DFT results

TaPtSe3Te (Cm, #8), -3.6% (100) biaxial strain, out-of-plane dimension fixed by r²SCAN+D3(BJ) → lowest optical-branch frequency at the BZ center (negative for an imaginary mode) 74.36 cm⁻¹